Computed values

Calculations on orthorhombic CsWOF<sub>5</sub> [Imm2] with HSE06+D3 yield a conventional cell volume of 376.3 Å³, a number of atoms in the cell of 16 and a volume per atom of 23.52 Å³.

Calculations on tetragonal SrIn<sub>3</sub>Ge [I4mm] with r²SCAN yield a conventional cell volume of 277.3 Å³ and a number of formula units Z of 2.

Calculations on tetragonal TaTiHf<sub>4</sub>Si<sub>4</sub> [P4/m] with r2SCAN+D3(BJ) yield a conventional cell volume of 168.6 Å³ and a number of formula units Z of 1.

Calculations on thenardite-type silver sulphate with PBE0 yield a conventional cell volume (56 atoms) of 791.3 Å³.

With HSE03, we obtain for orthorhombic TaZr<sub>3</sub>CN<sub>3</sub> [Pmm2] a conventional cell volume (8 atoms) of 93.72 Å³.

With GGA-PBEsol, we obtain for orthorhombic CrCeN2 [Pnma] a conventional cell volume of 184.6 Å³ and a number of formula units Z of 4.

Calculations on monoclinic silver titanate [C2/c] with r²SCAN yield a conventional cell volume (Z = 8) of 638.4 Å³.

With MACE-MPA-0+D3(BJ) (machine-learned potential), we obtain for trigonal CsPbInCl<sub>6</sub> [P312] a conventional cell volume (Z = 1) of 332.5 Å³.